DFT (r2SCAN) run on BaAuIn2 (Cmcm) finished: energy above the convex hull = 28 meV atom⁻¹, atomization energy per atom = 3.20 eV/atom, DOS at EF = 0.46 per eV per atom, unrenormalized Sommerfeld coefficient γ0 = 4.36 mJ/(mol K²), mass per unit volume = 8.15 g/cm3, ΔEf with SOC = -0.644 eV/atom
DFT (r2SCAN) run on Ca2 Ga1 Ge3 Ir2 (Cm) finished: energy above the convex hull = 53 meV atom⁻¹, atomization energy per atom = 4.75 eV/atom, DOS at EF = 0.38 per eV per atom, unrenormalized Sommerfeld coefficient γ0 = 7.12 mJ/(mol K²), mass per unit volume = 8.26 g/cm3, ΔEf with SOC = -0.634 eV/atom